Crystal	Symmetry	Theory	Result
Al4 As2 S3	P-6m2	GGA-PBE	cell volume (Z = 1) 181.2 Å³
F11 Np2 Rb1	Ibam	r²SCAN	cell volume (Z = 4) 1174 Å³
C1 N4 Si2	P21/m	PET-OMAD-S (machine-learned potential)	cell volume 126.1 Å³; number of atoms in the cell 14; volume per atom 9.009 Å³
Mg1 Mn4 Te5	I4/mmm	r2SCAN+rVV10	cell volume (20 atoms) 564.8 Å³
Pd1 Ru3	Fm-3m	r²SCAN	cell volume 229.0 Å³; number of formula units Z 4
Al4 Co5 Rh1 Ti1 W1	Pmmm	MACE-MPA-0 (machine-learned potential)	cell volume (12 atoms) 152.1 Å³; volume per atom 12.67 Å³
CuAu-ordered InGaSb2	-	r²SCAN	cell volume 128.0 Å³; number of formula units Z 1
Ca2 Ga1 Ir2 Mg3	Cm	r²SCAN	cell volume 341.4 Å³; number of atoms in the cell 16; volume per atom 21.34 Å³
δ-Gd6UO12	-	MACE-MPA-0+D3(BJ) (machine-learned potential)	cell volume (hexagonal axes, Z = 3) 834.5 Å³; volume per atom 14.64 Å³
Al5 As4 Sb1	Imm2	r2SCAN+D3(BJ)	cell volume 475.2 Å³; number of formula units Z 2
Hf1 S2 Te4 Zr2	Cm	r2SCAN+D3(BJ)	cell volume 513.2 Å³; number of atoms in the cell 18
Au1 O3 Sc1	Cmmm	r²SCAN	cell volume 257.2 Å³; number of atoms in the cell 20
NiAlIn	F-43m	BLYP	cell volume (Z = 4) 222.9 Å³
Mn3(PO4)2	P21/c	HSE	cell volume 321.4 Å³; number of atoms in the cell 26; volume per atom 12.36 Å³
PtZn2	Fm-3m	PET-MAD-S 1.6 (machine-learned potential)	cell volume (Z = 4) 208.4 Å³
F1 H3 N1	R-3m	optB86b-vdW	cell volume (hexagonal axes) 243.6 Å³; number of formula units Z 6